According to hybrid DFT (HSE06), Al$_2$AsP [I-42d] has a conventional cell volume of 346.9 Å³ and a number of formula units Z of 4.
According to DFT (r2SCAN), PdRh2 [P-3m1] has a conventional cell volume of 42.32 Å³ and a number of atoms in the cell of 3.
At the MACE-MPA-0 (machine-learned potential) level, CuNbO3 [C2/m] shows a conventional cell volume (20 atoms) of 318.8 Å³.
At the DFT (r2SCAN) level, Ni$_3$Zn$_3$Ga [R-3m] shows a conventional cell volume (hexagonal axes, 21 atoms) of 271.3 Å³ and a volume per atom of 12.92 Å³.
According to SevenNet-l3i5 (machine-learned potential), CdZn5O6 [P-4m2] has a conventional cell volume (12 atoms) of 157.0 Å³.
At the DFT (r2SCAN) level, ZrSiC$_2$ [P3m1] shows a conventional cell volume (Z = 5) of 267.7 Å³.
At the r2SCAN+U+rVV10 level, AgCu$_2$PdCl$_6$ [P-1] shows a conventional cell volume of 206.3 Å³ and a number of atoms in the cell of 10.
At the DFT (r2SCAN) level, Ti$_2$Mo$_2$MnAlSi$_2$ [I4/m] shows a conventional cell volume (Z = 4) of 463.4 Å³ and a volume per atom of 14.48 Å³.